Calculated properties

When benitoite-type TiBaGe<sub>3</sub>O<sub>9</sub> is calculated with r2SCAN meta-GGA, the unit cell volume is 411.3 Å³ and the number of atoms in the cell is 28. When PdK<sub>2</sub>S<sub>2</sub> (space group Immm) is calculated with DFT (PBEsol), the unit cell volume is 235.9 Å³ and the number of formula units Z is 2. When Cu<sub>2</sub>Y<sub>2</sub>Mg<sub>2</sub>AsP<sub>3</sub> (space group Cm) is calculated with r²SCAN+D3(BJ)-ATM, the unit cell volume is 380.3 Å³ and the number of atoms in the cell is 20. When RhPt<sub>3</sub> (space group Pm-3m) is calculated with HSE06 hybrid DFT, the unit cell volume is 58.89 Å³ and the number of formula units Z is 1. We ran HSE06 hybrid DFT on In<sub>5</sub>NP<sub>4</sub> (space group R3m) and found that its unit cell volume (hexagonal axes, 30 atoms) is 706.2 Å³. When RuLaGe<sub>2</sub> (space group Pnma) is calculated with r2SCAN meta-GGA, the unit cell volume (Z = 4) is 328.8 Å³. We ran TM on rutile tin dioxide and found that its unit cell volume is 73.82 Å³ and its number of formula units Z is 2. We ran DFT (PBEsol) on Hg2InAlCl4 (space group Cm) and found that its unit cell volume (16 atoms) is 480.7 Å³ and its volume per atom is 30.04 Å³. When Al<sub>3</sub>Cu (space group R-3m) is calculated with EAM (force field), the unit cell volume (hexagonal axes) is 172.5 Å³ and the number of formula units Z is 3. When AgBaI<sub>5</sub>Br (space group P1) is calculated with DFT (PBEsol), the unit cell volume (8 atoms) is 344.4 Å³. When PdRaSi (space group P2<sub>1</sub>/c) is calculated with r2SCAN meta-GGA, the unit cell volume (Z = 4) is 328.8 Å³ and the volume per atom is 27.40 Å³. We ran Stillinger-Weber (force field) on Hg4ZnS5 (space group I-4m2) and found that its unit cell volume is 479.1 Å³ and its number of formula units Z is 2. When SnCoZn<sub>2</sub> (space group P6<sub>3</sub>/mmc) is calculated with r2SCAN meta-GGA, the unit cell volume is 124.5 Å³ and the number of atoms in the cell is 8. When LuCaNaF<sub>6</sub> (space group P3) is calculated with r2SCAN meta-GGA, the unit cell volume is 106.4 Å³ and the number of formula units Z is 1. We ran optB86b-vdW on ZrPtSn (space group F-43m) and found that its unit cell volume (Z = 4) is 258.6 Å³. We ran DFT (PBEsol) on InScN<sub>2</sub> (space group P3m1) and found that its unit cell volume is 59.12 Å³ and its number of formula units Z is 1. We ran r2SCAN meta-GGA on Sn<sub>5</sub>Pd<sub>3</sub>Y<sub>2</sub> (space group Cmc2<sub>1</sub>) and found that its unit cell volume (Z = 4) is 880.0 Å³ and its volume per atom is 22.00 Å³. When Pb<sub>5</sub>Zr<sub>2</sub>Ti<sub>3</sub>O<sub>15</sub> (PZT 40/60) (space group Pmm2) is calculated with HSE06 hybrid DFT, the unit cell volume is 346.0 Å³ and the number of atoms in the cell is 25. When GaNi<sub>3</sub>Co<sub>4</sub> (space group I4/mmm) is calculated with DFT (PBEsol), the unit cell volume is 170.8 Å³, the number of formula units Z is 2 and the volume per atom is 10.68 Å³. We ran r2SCAN meta-GGA on tetragonal silver gallium sulfide and found that its unit cell volume is 343.8 Å³ and its number of atoms in the cell is 16. We ran r2SCAN meta-GGA on RhTa (space group P4/mmm) and found that its unit cell volume (2 atoms) is 31.34 Å³. We ran r2SCAN meta-GGA on Ti(SO<sub>4</sub>)<sub>2</sub> (titanium(IV) sulfate) (space group R3) and found that its unit cell volume (hexagonal axes, 99 atoms) is 1332 Å³. We ran HSE06 hybrid DFT on GaSc<sub>3</sub>O<sub>6</sub> (space group P-3m1) and found that its unit cell volume is 118.7 Å³ and its number of atoms in the cell is 10. We ran DFT (PBEsol) on RhPd (space group R-3m) and found that its unit cell volume (hexagonal axes, Z = 6) is 168.1 Å³. When VNb<sub>3</sub>O<sub>8</sub> (space group Cmmm) is calculated with SevenNet-0 (machine-learned potential) (remark: not the ground state), the unit cell volume is 291.6 Å³ and the number of atoms in the cell is 24. We ran r2SCAN meta-GGA on Ni<sub>2</sub>Sc<sub>3</sub> (space group R-3) and found that its unit cell volume (hexagonal axes) is 810.9 Å³ and its number of atoms in the cell is 45. We ran DFT (PBEsol) on Mg5ZnTe2SSe3 (space group P1) and found that its unit cell volume (Z = 1) is 322.5 Å³. We ran PET-OMat-S+D3(BJ) (machine-learned potential) on Hg<sub>3</sub>STe<sub>2</sub> (space group Cmc2<sub>1</sub>) and found that its unit cell volume (Z = 4) is 762.7 Å³ and its volume per atom is 31.78 Å³. We ran DFT (PBEsol) on Rb2SeBr4 (space group I4/mmm) and found that its unit cell volume is 519.5 Å³ and its number of atoms in the cell is 14. We ran r2SCAN meta-GGA on CoFeO2 (space group P21/m) and found that its unit cell volume is 74.96 Å³, its number of atoms in the cell is 8 and its volume per atom is 9.370 Å³. We ran DFT (PBE) on beta-copper(I) chloride and found that its unit cell volume is 80.56 Å³ and its number of formula units Z is 2. When ScKTe<sub>2</sub> (space group R-3m) is calculated with r2SCAN meta-GGA, the unit cell volume (hexagonal axes, 12 atoms) is 391.3 Å³.